Task: estimate the LDA result for anti-CdCl2-type Cs2O.
Answer: volume of the unit cell (hexagonal axes) 275.6 Å³ and number of formula units Z 3

Q: What does AM05 give for La2AsSe (P4/mmm)?
A: The volume of the unit cell is 113.0 Å³ and the number of formula units Z is 1.

Q: What does rSCAN give for CoFe (R-3m) (remark: doubtful: it relaxed to a cell whose proportions differ from the given one's by over 8%)?
A: The volume of the unit cell (hexagonal axes) is 68.83 Å³ and the number of formula units Z is 3.

Q: What does Stillinger-Weber (force field) give for wurtzite CdSe (P63mc)?
A: The volume of the unit cell is 110.7 Å³, the number of atoms in the cell is 4 and the volume per atom is 27.68 Å³.

Q: What does PBE+D3(BJ) give for ordered BiSeI0.5Cl0.5 (Pmn2_1)?
A: The volume of the unit cell (12 atoms) is 358.7 Å³.

Q: What does r²SCAN give for Y2NiSi3 (P6/mmm)?
A: The volume of the unit cell is 221.4 Å³, the number of formula units Z is 2 and the volume per atom is 18.45 Å³.

Task: estimate the PET-MAD-S 1.6 (machine-learned potential) result for KSnAs (P6_3mc).
Answer: volume of the unit cell (6 atoms) 188.7 Å³

Q: What does r²SCAN+U give for NaMgCrCl6 (P-31c)?
A: The volume of the unit cell is 415.1 Å³, the number of formula units Z is 2 and the volume per atom is 23.06 Å³.

Q: What does MACE-MPA-0 (machine-learned potential) give for TiNbRu3Ag (Amm2)?
A: The volume of the unit cell is 184.2 Å³ and the number of atoms in the cell is 12.

Task: estimate the r²SCAN result for SrMgTiO4 (C2/m).
Answer: volume of the unit cell (28 atoms) 338.0 Å³ and volume per atom 12.07 Å³

Q: What does PBEsol give for Sc2GeSe4 (C2/m)?
A: The volume of the unit cell is 329.9 Å³ and the number of atoms in the cell is 14.

Task: estimate the PBEsol result for Ti4LiCu (Cmmm) (remark: doubtful: it relaxed to a cell whose proportions differ from the given one's by over 8%).
Answer: volume of the unit cell 183.2 Å³, number of atoms in the cell 12 and volume per atom 15.26 Å³

Task: estimate the r²SCAN result for Zr2NbTiSi4 (Pm).
Answer: volume of the unit cell 130.8 Å³ and number of atoms in the cell 8

Task: estimate the SevenNet-0 (machine-learned potential) result for CaScSeS (R3m).
Answer: volume of the unit cell (hexagonal axes) 261.6 Å³ and number of atoms in the cell 12

Task: estimate the r²SCAN+U result for Ni2Sc2O5 (C2).
Answer: volume of the unit cell 393.5 Å³ and number of atoms in the cell 36

Q: What does optB86b-vdW give for PoSe3 (P-3m1)?
A: The volume of the unit cell is 328.7 Å³ and the number of formula units Z is 3.

Task: estimate the r²SCAN result for CsAgHgSe2 (I-4m2).
Answer: volume of the unit cell (10 atoms) 294.1 Å³

Task: estimate the r²SCANh result for D022 VPt3.
Answer: volume of the unit cell (Z = 2) 117.4 Å³

Task: estimate the r²SCAN result for Zr5GaSb3 (P6_3/mcm).
Answer: volume of the unit cell (18 atoms) 380.7 Å³

Q: What does HSE06 give for RbNaPtC2 (P3m1)?
A: The volume of the unit cell (Z = 1) is 117.7 Å³.

Q: What does r²SCAN+D3 give for orthorhombic CaTa2O6?
A: The volume of the unit cell (Z = 4) is 442.1 Å³.

Q: What does PBE give for GaAlSb2 (P3m1)?
A: The volume of the unit cell is 119.9 Å³, the number of formula units Z is 1 and the volume per atom is 29.98 Å³.

Q: What does r²SCAN give for MgZrRhAl (F-43m)?
A: The volume of the unit cell (Z = 4) is 265.8 Å³ and the volume per atom is 16.61 Å³.

Q: What does HSE06 give for aragonite-type LaBO3?
A: The volume of the unit cell is 247.4 Å³, the number of atoms in the cell is 20 and the volume per atom is 12.37 Å³.